Calculated properties

LiO2Br (Cmcm); MACE-MPA-0+D3(BJ) (machine-learned potential); compression modulus 29 GPa